compound & space group & theory & result \\
\hline
indium(III) nitride & F$\bar{4}$3m & r2SCAN+rVV10 & unit-cell volume 123.8 Å³; number of formula units Z 4 \\
CaZrN$_2$ & R$\bar{3}$m & DFT-PBEsol & unit-cell volume (hexagonal axes) 155.9 Å³; number of atoms in the cell 12 \\
ZrTiGe & P$\bar{6}$2m & DFT-PBEsol & unit-cell volume 158.8 Å³; number of formula units Z 3; volume per atom 17.65 Å³ \\
Na3Cu8Se8 & P4/mmm & r2SCAN+rVV10 & unit-cell volume 381.1 Å³; number of atoms in the cell 19 \\